Simulation summary

formula & symmetry & method & result \\
\hline
Fe2NbS3 & P21/m & r²SCAN+rVV10 & per-atom electron population of the occupied Fe(3d) states 6.6; Fe 3d-band center vs. E$_{F}$ (occupied states) -3.01 eV; per-atom electron population of the occupied Nb(4d) states 4.2; Nb 4d-band center vs. E$_{F}$ (occupied states) -3.67 eV; per-atom electron population of the occupied S(3p) states 4.6; S 3p-band center vs. E$_{F}$ (occupied states) -4.39 eV \\
Sr$_{2}$Ca$_{6}$IrAg intermetallic & Fm$\bar{3}$m, no. 225 & r²SCAN & per-atom electron population of the occupied Ir(5d) states 9.0; Ir 5d-band center vs. E$_{F}$ (occupied states) -2.07 eV; per-atom electron population of the occupied Ag(4d) states 9.9; Ag 4d-band center vs. E$_{F}$ (occupied states) -5.24 eV \\
calcium palladium oxide (Ca$_{2}$Pd$_{3}$O$_{8}$) & R$\bar{3}$m, no. 166 & r²SCAN & per-atom electron population of the occupied Pd(4d) states 7.9; occupied Pd 4d band center relative to the valence band maximum -3.83 eV; per-atom electron population of the occupied O(2p) states 4.9; occupied O 2p band center relative to the valence band maximum -2.94 eV \\
FrSb$_{2}$Te$_{4}$ & P$\bar{1}$, no. 2 & r²SCAN+rVV10 & per-atom electron population of the occupied Sb(5s) states 1.9; occupied Sb 5s band center relative to the valence band maximum -8.94 eV; per-atom electron population of the occupied Sb(5p) states 2.8; per-atom electron population of the occupied Te(5s) states 1.9; occupied Te 5s band center relative to the valence band maximum -10.83 eV; per-atom electron population of the occupied Te(5p) states 4.4 \\
trigonal rubidium hexafluorogermanate & - & r²SCAN & per-atom electron population of the occupied Rb(4p) states 6.0; occupied Rb 4p band center relative to the valence band maximum -6.34 eV; per-atom electron population of the occupied Ge(4s) states 0.5; occupied Ge 4s band center relative to the valence band maximum -6.02 eV; per-atom electron population of the occupied Ge(4p) states 0.7; occupied Ge 4p band center relative to the valence band maximum -3.28 eV \\
C$_{12}$H$_{15}$NO & P2$_{1}$, no. 4 & r²SCAN+rVV10 & per-atom electron population of the occupied N(2p) states 3.5; occupied N 2p band center relative to the valence band maximum -2.64 eV \\
Li$_{4}$Cu$_{3}$Cr$_{3}$Sb$_{2}$O$_{16}$ & Cm, no. 8 & r²SCAN+U & per-atom electron population of the occupied Cu(3d) states 9.0; Cu 3d-band center vs. E$_{F}$ (occupied states) -5.02 eV; per-atom electron population of the occupied Cr(3d) states 4.0; Cr 3d-band center vs. E$_{F}$ (occupied states) -2.68 eV; per-atom electron population of the occupied Sb(5s) states 0.7; Sb 5s-band center vs. E$_{F}$ (occupied states) -9.09 eV \\
PtTeICl & P2$_{1}$/m, no. 11 & r²SCAN+rVV10 & per-atom electron population of the occupied I(5p) states 5.0; occupied I 5p band center relative to the valence band maximum -3.56 eV; per-atom electron population of the occupied Cl(3p) states 5.5; occupied Cl 3p band center relative to the valence band maximum -2.53 eV \\
NiBi$_{3}$ intermetallic & Pnma, no. 62 & r²SCAN+rVV10 & per-atom electron population of the occupied Ni(3d) states 8.9; Ni 3d-band center vs. E$_{F}$ (occupied states) -2.24 eV; per-atom electron population of the occupied Bi(6s) states 1.9; Bi 6s-band center vs. E$_{F}$ (occupied states) -11.12 eV; per-atom electron population of the occupied Bi(6p) states 3.1; Bi 6p-band center vs. E$_{F}$ (occupied states) -3.22 eV \\
lanthanum copper scandium sulfide (La$_{2}$CuScS$_{5}$) & Cmc2$_{1}$, no. 36 & r²SCAN & per-atom electron population of the occupied La(5d) states 1.7; per-atom electron population of the occupied La(4f) states 0.2; occupied La 4f band center relative to the valence band maximum -2.46 eV; per-atom electron population of the occupied Cu(3d) states 9.7; occupied Cu 3d band center relative to the valence band maximum -2.03 eV; per-atom electron population of the occupied Sc(3d) states 1.7 \\
TiMo2GaC2 & P63/mmc & r²SCAN & per-atom electron population of the occupied Ti(3d) states 2.8; Ti 3d-band center vs. E$_{F}$ (occupied states) -3.86 eV; per-atom electron population of the occupied Mo(4d) states 5.1; Mo 4d-band center vs. E$_{F}$ (occupied states) -3.42 eV; per-atom electron population of the occupied Ga(4s) states 1.1; Ga 4s-band center vs. E$_{F}$ (occupied states) -6.99 eV \\
lanthanum manganese carbide (LaMnC$_{2}$) & Cc, no. 9 & r²SCAN & per-atom electron population of the occupied C(2p) states 3.2; C 2p-band center vs. E$_{F}$ (occupied states) -4.68 eV \\
Mg$_{14}$AgSn intermetallic & P4/mmm, no. 123 & r²SCAN & per-atom electron population of the occupied Ag(4d) states 9.9; Ag 4d-band center vs. E$_{F}$ (occupied states) -5.14 eV; per-atom electron population of the occupied Sn(5s) states 1.8; Sn 5s-band center vs. E$_{F}$ (occupied states) -7.55 eV; per-atom electron population of the occupied Sn(5p) states 4.2; Sn 5p-band center vs. E$_{F}$ (occupied states) -2.95 eV \\
Ag$_{5}$VS$_{4}$F$_{2}$ & Amm2, no. 38 & r²SCAN & per-atom electron population of the occupied Ag(4d) states 9.8; occupied Ag 4d band center relative to the valence band maximum -2.99 eV; per-atom electron population of the occupied V(3d) states 3.5; occupied V 3d band center relative to the valence band maximum -2.64 eV; per-atom electron population of the occupied S(3p) states 4.7; occupied S 3p band center relative to the valence band maximum -3.27 eV \\
La$_{2}$Ag$_{3}$In$_{5}$ intermetallic & Cmc2$_{1}$, no. 36 & r²SCAN & per-atom electron population of the occupied La(5d) states 2.2; La 5d-band center vs. E$_{F}$ (occupied states) -2.20 eV; per-atom electron population of the occupied La(4f) states 0.2; La 4f-band center vs. E$_{F}$ (occupied states) -1.40 eV; per-atom electron population of the occupied Ag(4d) states 9.7; Ag 4d-band center vs. E$_{F}$ (occupied states) -5.25 eV \\
Y$_{2}$IrAu$_{3}$Al$_{4}$ intermetallic & P$\bar{4}$m2, no. 115 & r²SCAN & per-atom electron population of the occupied Al(3p) states 2.4; Al 3p-band center vs. E$_{F}$ (occupied states) -3.48 eV \\
barium indium nitride (Ba$_{7}$In$_{3}$N$_{2}$) & Cmmm, no. 65 & r²SCAN & per-atom electron population of the occupied Ba(5p) states 6.0; Ba 5p-band center vs. E$_{F}$ (occupied states) -13.78 eV; per-atom electron population of the occupied In(5s) states 1.6; In 5s-band center vs. E$_{F}$ (occupied states) -4.83 eV; per-atom electron population of the occupied In(5p) states 2.8; In 5p-band center vs. E$_{F}$ (occupied states) -0.79 eV \\
lanthanum titanium oxide (La$_{4}$Ti$_{3}$O$_{12}$) & P$\bar{1}$, no. 2 & r²SCAN & per-atom electron population of the occupied La(5d) states 1.1; occupied La 5d band center relative to the valence band maximum -2.28 eV; per-atom electron population of the occupied La(4f) states 0.2; occupied La 4f band center relative to the valence band maximum -1.32 eV; per-atom electron population of the occupied Ti(3d) states 2.0; occupied Ti 3d band center relative to the valence band maximum -2.65 eV \\
pyrite-type platinum diarsenide & - & r²SCAN & per-atom electron population of the occupied Pt(5d) states 8.7; occupied Pt 5d band center relative to the valence band maximum -4.20 eV; per-atom electron population of the occupied As(4s) states 1.7; occupied As 4s band center relative to the valence band maximum -11.20 eV; per-atom electron population of the occupied As(4p) states 3.4; occupied As 4p band center relative to the valence band maximum -3.76 eV \\
PbTiO3 & P2/c & r²SCAN & per-atom electron population of the occupied O(2p) states 4.9; occupied O 2p band center relative to the valence band maximum -2.58 eV \\
ScZn$_{2}$Sn$_{2}$ intermetallic & Cmcm, no. 63 & r²SCAN & per-atom electron population of the occupied Sc(3d) states 2.1; Sc 3d-band center vs. E$_{F}$ (occupied states) -1.96 eV; per-atom electron population of the occupied Zn(3d) states 10; Zn 3d-band center vs. E$_{F}$ (occupied states) -7.99 eV; per-atom electron population of the occupied Sn(5s) states 1.5; Sn 5s-band center vs. E$_{F}$ (occupied states) -7.57 eV \\
SbSe$_{2}$ & Cm, no. 8 & r²SCAN+rVV10 & per-atom electron population of the occupied Sb(5s) states 1.9; occupied Sb 5s band center relative to the valence band maximum -8.58 eV; per-atom electron population of the occupied Sb(5p) states 2.5; per-atom electron population of the occupied Se(4p) states 4.3; occupied Se 4p band center relative to the valence band maximum -2.90 eV \\
magnesium zinc iron oxide (Mg$_{14}$ZnFeO$_{16}$) & P4/mmm, no. 123 & r²SCAN+U & per-atom electron population of the occupied Zn(3d) states 9.9; occupied Zn 3d band center relative to the valence band maximum -5.86 eV; per-atom electron population of the occupied Fe(3d) states 6.2; occupied Fe 3d band center relative to the valence band maximum -3.36 eV; per-atom electron population of the occupied O(2p) states 5.5; occupied O 2p band center relative to the valence band maximum -3.83 eV \\
NbV$_{2}$Pd$_{9}$ intermetallic & P4/mmm, no. 123 & r²SCAN & per-atom electron population of the occupied Nb(4d) states 4.0; Nb 4d-band center vs. E$_{F}$ (occupied states) -3.47 eV; per-atom electron population of the occupied V(3d) states 3.6; V 3d-band center vs. E$_{F}$ (occupied states) -1.94 eV; per-atom electron population of the occupied Pd(4d) states 9.3; Pd 4d-band center vs. E$_{F}$ (occupied states) -3.37 eV \\